Simulation summary

[HSE12s] cubic MoSrBa2O6 [Fm-3m]: volume of the conventional unit cell (Z = 4) = 624.2 Å³, volume per atom = 15.61 Å³
[hybrid DFT (HSE06)] rhombohedral InCdSbSe [R3m]: volume of the conventional unit cell (hexagonal axes, 12 atoms) = 386.8 Å³
[PET-OMAD-S (machine-learned potential)] cubic BiCs2Rb [Fm-3m]: volume of the conventional unit cell = 765.1 Å³, number of atoms in the cell = 16
[DFT (r2SCAN)] trigonal InGa7P8 [P3m1]: volume of the conventional unit cell = 338.6 Å³, number of formula units Z = 1, volume per atom = 21.16 Å³
[BEEF-vdW] tetragonal AcBaO2Br [I4mm]: volume of the conventional unit cell (Z = 2) = 266.3 Å³
[r2SCAN+D3(BJ)] hexagonal HfS2 [P63mc]: volume of the conventional unit cell (Z = 2) = 135.7 Å³
[PBE+D3(BJ)] PtZnSb3 [I4mm]: volume of the conventional unit cell (10 atoms) = 213.5 Å³, volume per atom = 21.35 Å³
[PET-OMat-S (machine-learned potential)] rhombohedral In5Cl9 [R-3c]: volume of the conventional unit cell (hexagonal axes, 84 atoms) = 2676 Å³
[DFT (r2SCAN)] orthorhombic Sc2Ba6Te3O18 [Immm]: volume of the conventional unit cell (58 atoms) = 838.7 Å³
[BEEF-vdW] tetragonal PbSn3La4O4 [I4mm]: volume of the conventional unit cell = 582.9 Å³, number of atoms in the cell = 24, volume per atom = 24.29 Å³
[PBEsol+D3] orthorhombic GeSeTe [I212121] (remark: doubtful: it relaxed to a cell whose proportions differ from the given one's by over 8%): volume of the conventional unit cell (12 atoms) = 347.5 Å³, volume per atom = 28.95 Å³
[DFT (PBEsol)] Pd3Ag6Sn2Bi [P3m1]: volume of the conventional unit cell (12 atoms) = 215.6 Å³